We ran r²SCAN on the (11-20) surface of MgZn2N2 (P-3m1) (6.6 Å thick layer) and found that its surface ionization energy is 4.6 eV.
When the P4/mmm FePt(001)/Pm-3m BaSnO3(100) interface is calculated with r2SCAN+rVV10, the minimum atom–atom distance between film and substrate is 1.94 Å and the interface dipole potential is 0.959 eV.
When ScTa6Cl18 (R-3) is calculated with r2SCAN shifted to the HSE06 gap, the index of refraction at 589 nm for light polarized perpendicular to the c-axis is 1.89 and the real part of the refractive index for E ∥ c at 589 nm is 1.84.
When AgHfSi2O7 (C2) (temperature: 300 K) is calculated with r²SCAN, the κL,a is 2.2 W m⁻¹ K⁻¹, the lattice thermal conductivity κl in the b direction is 2.0 W m⁻¹ K⁻¹ and the lattice thermal conductivity along the c axis is 2.4 W m⁻¹ K⁻¹.